{"compound": "orthorhombic yttrium orthoscandate (YScO₃)", "space_group": "Pnma, no. 62", "method": "DFT-PBEsol", "calculated largest Eg near the Fermi energy [eV]": 4.514, "calculated E_gap (HOMO-LUMO) [eV]": 4.514, "experiment": "YScO3 (amorphous): band gap = 6.0 eV (film)"}